DFT results

formula  space group  functional  remark  mixing enthalpy with respect to Pmmm Zr₃GeO₈ and Pmmm Ti₃GeO₈ [meV per atom]
ZrTi₂GeO₈  #47  PBEsol  doubtful: the cell and its end members may not have kept one structure  36.91